compound  space group  functional  remark  magnetic moment [μB/formula unit]
indium(III) telluride  P2/m  r2SCAN+rVV10  -  0.00
Zn21S20  Cm  r²SCAN  -  0.00
V2WRe  Fm-3m  r²SCAN  -  0.00
nickel orthotellurate  P1  r2SCAN+U  the magnetic order is undecided  1.0
FeCo2Al4  I4/mmm  r²SCAN  -  0.22
MgTi3Co4  R-3m  r²SCAN  -  2.02
Ra3Tc2O7  I4/mmm  r²SCAN  -  0.00
FePt4  I4/m  HSE12  -  5.44
Cu2MnZrTe4  Fmm2  WC  -  0.00
Li2MnTeSe  I212121  HSE06  -  0.00
molybdenum digermanide  P6_222  PBEsol  -  0.00
RbZnScF6  F-43m  r²SCAN  -  0.00
SrTiF6  Fm-3m  r2SCAN0  -  0.00
titanium monotelluride  Fm-3m  PBEsol  not the ground state  0.55
BaHf2F11  Ibam  r²SCAN  -  1.00
TlTa2Te4  R-3m  r2SCAN+rVV10  the magnetic order is undecided  0.00